- Sc5MnCu4 (#123): GGA-PBEsol lowest optical phonon at the zone centre (negative if imaginary) 63.49 cm⁻¹
- MnCo3 (R-3m): GGA-PBEsol (remark: doubtful) lowest optical phonon at the zone centre (negative if imaginary) 126.1 cm⁻¹
- Heusler HfCo2Ga, ε_[111] = -2%, uniaxial: GGA-PBEsol lowest optical phonon at the zone centre (negative if imaginary) 190.6 cm⁻¹
- bismuth trioxide (#167): r²SCAN (remark: doubtful) lowest optical phonon at the zone centre (negative if imaginary) 73.86 cm⁻¹
- CoAlO3 (#148): PET-OMat-S (machine-learned potential) lowest optical phonon at the zone centre (negative if imaginary) 295.8 cm⁻¹
- TaNb7 (P4/mmm), on the lattice of TaW7: GGA-PBEsol lowest optical phonon at the zone centre (negative if imaginary) 107.7 cm⁻¹
- MnP-type vanadium monosulfide, +0.5% (001) biaxial strain: GGA-PBEsol lowest optical phonon at the zone centre (negative if imaginary) 123.1 cm⁻¹
- 2H-tungsten diselenide, +3.6% shear, axes [11-20] and [1-100]: GFN1-xTB (tight binding) lowest optical phonon at the zone centre (negative if imaginary) 21.88 cm⁻¹
- Ge2O (#164): r²SCAN lowest optical phonon at the zone centre (negative if imaginary) -263.9 cm⁻¹
- CaCuTeF (#129), -1.5% (001) biaxial strain: GGA-PBEsol lowest optical phonon at the zone centre (negative if imaginary) 53.25 cm⁻¹
- La2InGa (Fm-3m): GGA-PBEsol lowest optical phonon at the zone centre (negative if imaginary) 107.3 cm⁻¹
- Rb2CaMgF6 (#225): r2SCAN+D3(BJ) lowest optical phonon at the zone centre (negative if imaginary) 86.67 cm⁻¹, mean electronic relative permittivity 2.130, long-wavelength refractive index (mean over directions) 1.460, birefringence (extraordinary less ordinary index) 0.000
- SrLaAsS (R3m): r2SCAN+D3(BJ)-ATM lowest optical phonon at the zone centre (negative if imaginary) 97.92 cm⁻¹
- AgLi4NBr2 (#166), constrained to the NaLi4NBr2 lattice: HSE lowest optical phonon at the zone centre (negative if imaginary) 48.70 cm⁻¹
- KGaGe (P63/mmc): SevenNet-0+D3(BJ) (machine-learned potential) lowest optical phonon at the zone centre (negative if imaginary) 30.41 cm⁻¹
- Cd3Pt4Cu (#139): r²SCAN lowest optical phonon at the zone centre (negative if imaginary) 69.08 cm⁻¹
- LaBiScAlO6 (R3): r²SCAN lowest optical phonon at the zone centre (negative if imaginary) 88.91 cm⁻¹
- KLiPdF6 (#149): GGA-PBEsol lowest optical phonon at the zone centre (negative if imaginary) 86.10 cm⁻¹, mean electronic relative permittivity 2.312, long-wavelength refractive index (mean over directions) 1.521, birefringence (extraordinary less ordinary index) -0.079
- CaAgS2 (#123): SevenNet-l3i5 (machine-learned potential) lowest optical phonon at the zone centre (negative if imaginary) 64.89 cm⁻¹
- ordered Mg0.25Hg0.25Zn0.5Te (#156), -2% (0001) biaxial strain: HSE lowest optical phonon at the zone centre (negative if imaginary) 25.33 cm⁻¹
- ordered In0.5Al0.5P0.5As0.5 (#156), pressure: 1 GPa: GGA-PBEsol lowest optical phonon at the zone centre (negative if imaginary) 55.73 cm⁻¹, mean lattice thermal conductivity at 300 K 29.51 W/(m K), lattice thermal conductivity across the c axis at 300 K 30.45 W/(m K), lattice thermal conductivity along the c axis at 300 K 27.62 W/(m K), mean lattice thermal conductivity at 300 K with a single isotope of each element 29.58 W/(m K)
- BiAlSb2S6 (R3m): HSE06+D3(BJ) lowest optical phonon at the zone centre (negative if imaginary) 23.70 cm⁻¹
- In3Ga2B2N7 (R3m): r²SCAN lowest optical phonon at the zone centre (negative if imaginary) -180.4 cm⁻¹
- SrLaAuSTe2 (#63), +0.8% (001) biaxial strain: GGA-PBEsol lowest optical phonon at the zone centre (negative if imaginary) 25.33 cm⁻¹
- L12 HfPt3 (#221), -1.5% (001) biaxial strain: GGA-PBEsol lowest optical phonon at the zone centre (negative if imaginary) 113.6 cm⁻¹
- ferrous sulfide (#194): HSE lowest optical phonon at the zone centre (negative if imaginary) 162.0 cm⁻¹
- ordered In0.75Ga0.25As (#115), under biaxial strain of +1.5% in the (110) plane, other dimensions fixed: r²SCAN lowest optical phonon at the zone centre (negative if imaginary) 50.55 cm⁻¹
- WRu2Ag (#40): MACE-MPA-0 (machine-learned potential) lowest optical phonon at the zone centre (negative if imaginary) 37.66 cm⁻¹
- Pt9AuSn2 (P4/mmm): GGA-PBEsol lowest optical phonon at the zone centre (negative if imaginary) 45.79 cm⁻¹
- trichromium silicide (#225), ε_[001] = +1.6%, uniaxial: GGA-PBEsol lowest optical phonon at the zone centre (negative if imaginary) 180.5 cm⁻¹
- HfPt2Au (#139), +0.5% (001) biaxial strain: GGA-PBEsol lowest optical phonon at the zone centre (negative if imaginary) 113.2 cm⁻¹
- GaAl2PAs2 (#119): GGA-PBEsol lowest optical phonon at the zone centre (negative if imaginary) 77.61 cm⁻¹, mean electronic relative permittivity 10.19, mean lattice thermal conductivity at 300 K 28.16 W/(m K), lattice thermal conductivity across the c axis at 300 K 32.17 W/(m K), mean lattice thermal conductivity at 300 K with a single isotope of each element 28.55 W/(m K), long-wavelength refractive index (mean over directions) 3.193